Calculated properties

r2SCAN gives GaZrSi (#63) a ratio of absorption cross-section to particle volume for a small sphere suspended in water at wavelengths of 400 to 700 nm of 9.1 μm²/μm³ and a ratio of absorption cross-section to particle volume for a small sphere suspended in water at wavelengths of 700 to 1350 nm of 6.6 μm²/μm³.
r2SCAN gives Zn2Cu10Y (#69) a ratio of absorption cross-section to particle volume for a small sphere suspended in water at wavelengths of 400 to 700 nm of 20 μm²/μm³ and a ratio of absorption cross-section to particle volume for a small sphere suspended in water at wavelengths of 700 to 1350 nm of 2.4 μm²/μm³.
r2SCAN predicts that AuAgSrBa (#216) has a ratio of absorption cross-section to particle volume for a small sphere suspended in water at wavelengths of 400 to 700 nm of 27 μm²/μm³ and a ratio of absorption cross-section to particle volume for a small sphere suspended in water at wavelengths of 700 to 1350 nm of 15 μm²/μm³.
r2SCAN predicts that Ga2Au10Sr (#69) has a ratio of absorption cross-section to particle volume for a small sphere suspended in water at wavelengths of 400 to 700 nm of 23 μm²/μm³ and a ratio of absorption cross-section to particle volume for a small sphere suspended in water at wavelengths of 700 to 1350 nm of 2.8 μm²/μm³.
r²SCAN+rVV10 gives Hf3SbS8 (#166) a ratio of absorption cross-section to particle volume for a small sphere suspended in water at wavelengths of 400 to 700 nm of 7.5 μm²/μm³ and a ratio of absorption cross-section to particle volume for a small sphere suspended in water at wavelengths of 700 to 1350 nm of 1.3 μm²/μm³.
r2SCAN predicts that AuIrZr4 (#123) has a ratio of absorption cross-section to particle volume for a small sphere suspended in water at wavelengths of 400 to 700 nm of 14 μm²/μm³ and a ratio of absorption cross-section to particle volume for a small sphere suspended in water at wavelengths of 700 to 1350 nm of 4.4 μm²/μm³.
r2SCAN gives Cu5As (P-62m) a ratio of absorption cross-section to particle volume for a small sphere suspended in water at wavelengths of 400 to 700 nm of 16 μm²/μm³ and a ratio of absorption cross-section to particle volume for a small sphere suspended in water at wavelengths of 700 to 1350 nm of 4.4 μm²/μm³.
r2SCAN predicts that FeCoZnGe (I-4m2) has a ratio of absorption cross-section to particle volume for a small sphere suspended in water at wavelengths of 400 to 700 nm of 14 μm²/μm³ and a ratio of absorption cross-section to particle volume for a small sphere suspended in water at wavelengths of 700 to 1350 nm of 3.8 μm²/μm³.
r2SCAN gives Ba2CuO4 (I4/mmm) a ratio of absorption cross-section to particle volume for a small sphere suspended in water at wavelengths of 400 to 700 nm of 40 μm²/μm³ and a ratio of absorption cross-section to particle volume for a small sphere suspended in water at wavelengths of 700 to 1350 nm of 14 μm²/μm³.
r2SCAN gives ScRhSb2 (P-3m1) a ratio of absorption cross-section to particle volume for a small sphere suspended in water at wavelengths of 400 to 700 nm of 14 μm²/μm³ and a ratio of absorption cross-section to particle volume for a small sphere suspended in water at wavelengths of 700 to 1350 nm of 5.5 μm²/μm³.
r2SCAN gives Ga2RhCr (#225) a ratio of absorption cross-section to particle volume for a small sphere suspended in water at wavelengths of 400 to 700 nm of 15 μm²/μm³ and a ratio of absorption cross-section to particle volume for a small sphere suspended in water at wavelengths of 700 to 1350 nm of 6.8 μm²/μm³.
r2SCAN predicts that ZnRhNb14 (#65) has a ratio of absorption cross-section to particle volume for a small sphere suspended in water at wavelengths of 400 to 700 nm of 13 μm²/μm³ and a ratio of absorption cross-section to particle volume for a small sphere suspended in water at wavelengths of 700 to 1350 nm of 3.2 μm²/μm³.